cristobalite-type BPO4 [I-4] by r²SCAN -> average total dielectric constant (electronic + ionic) 4.8, average polar phonon energy 134 meV, average phonon energy 81 meV
GaAl₇O₁₂ [R-3] by r²SCAN -> average total dielectric constant (electronic + ionic) 10.2, average polar phonon energy 103 meV, average phonon energy 61 meV